r2SCAN meta-GGA predicts that Fe3Ni12Pd (space group P4/mmm) has a total magnetic moment of 18.27 μB/formula unit.

vdW-DF3-opt2 gives SnInSeBr (space group Pmn2_1) a total magnetic moment per formula unit of 0.00 μB.